| Crystal | Space group | System | Theory | Remark | Result |
|---|---|---|---|---|---|
| Mg3N2 | Ia-3 | Si on N's site, site 8a at 0 0 0, in the growth that favours it most | r2SCAN with HSE06 band edges | further charges may be stable | formation energy with Fermi level at valence band top (charge +3) -0.29 eV; formation energy with Fermi level at valence band top (charge +2) 2.27 eV; formation energy with Fermi level at valence band top (charge +1) 2.89 eV; formation energy with Fermi level at valence band top (charge 0) 4.50 eV; formation energy with Fermi level at valence band top (charge -1) 6.68 eV |
| interface between gallium (010) and lithium metasilicate (100) | - | - | r2SCAN+rVV10 with HSE06 band edges | - | electron barrier 4.15 eV |
| Li₄Hf₃S₈ | #166 | - | DFT (r2SCAN) | - | mean electron effective mass 0.72 electron masses |
| Ba₂ZnBi₂ | #72 | uniaxially strained by -2.4% along [010] | PBEsol+D3 | - | computed smallest direct gap 0.442 eV |
| La₂FeSi₃ | #69 | - | DFT (r2SCAN) | - | states at the Fermi level per eV per atom of its element (La 5d) 0.26; states at the Fermi level per eV per atom of its element (La 4f) 0.047; states at the Fermi level per eV per atom of its element (Fe 3d) 0.59; states at the Fermi level per eV per atom of its element (Si 3p) 0.15 |
| InGa₄As₄Sb | #8 | - | DFT (PBEsol) | - | computed band gap 0.00 eV |
| Cd₃SSe₂ | #156 | - | AM05 | - | volume 27.3 Å³ per atom |
| tetragonal TaNi₂ (110)/cubic aluminum phosphide (110) interface | - | - | r2SCAN+rVV10 with HSE06 band edges | this method failed a lab check: a barrier's change between two metals on one substrate | electron barrier 0.694 eV; hole barrier 1.57 eV |
| MgS | #194 | - | hybrid DFT (HSE06) | - | computed band gap 4.00 eV |
| Ti₄Fe₃Cd₂ | #139 | - | DFT (r2SCAN) | - | volume 15.5 Å³ per atom |
| BiRhS | #198 | - | DFT (r2SCAN) | - | strongest infrared line 169 cm-1; strongest infrared line's intensity 345 km/mol; total infrared intensity 723 km/mol; highest polar longitudinal frequency 312 cm-1 |
| Na₂ZnB₆O₁₁ | #15 | - | hybrid DFT (HSE06) | - | computed least direct gap 6.76 eV; computed band gap with spin-orbit coupling 6.70 eV |
| Ba₂RhPd₄Sb₃ | #115 | - | DFT (r2SCAN) | - | plasma frequency 3.48 eV; rms Fermi velocity 3.87 ×10⁵ m/s; resistivity times mean free path 17.4 ×10⁻¹⁶ Ω m²; lowest plasma frequency 2.35 eV; highest plasma frequency 3.93 eV; resistivity times mean free path along best axis 14.0 ×10⁻¹⁶ Ω m² |
| ScCoRuSi2 | I-4m2 | - | DFT (r2SCAN) | - | field gradient Vzz (Si) -1.69 ×10²¹ V/m²; field gradient's asymmetry (Si) 0.20 |
| Hf3Mn2Ga | P4/mmm | - | DFT (r2SCAN) | - | states at the Fermi level 0.49 per eV per atom |
| La₃Se₂S | #164 | - | r2SCAN+rVV10 | - | unscreened plasma energy of free electrons 4.89 eV; lowest plasmon 11.58 eV; plasmonic quality −ε1/ε2 at 633 nm 0.90; sunlight absorbed by an opaque piece 41 %; daylight through a 10 nm film 73 %; width of hyperbolic range 0.00 eV |